DFT results

* NaPt₂Be₂ (I4/mmm), spin-orbit: if heavy: Eliashberg theory (on r2SCAN's linear response, with PBEsol's spin-orbit correction) intrinsic coherence length ξ0 (r²SCAN, SOC-corrected where applicable) 174 nm, superconducting gap variation across the Fermi surface (r2SCAN, SOC-corrected where applicable) 132 %, λ⟨ω²⟩ (r2SCAN, with any SOC correction) 435 meV²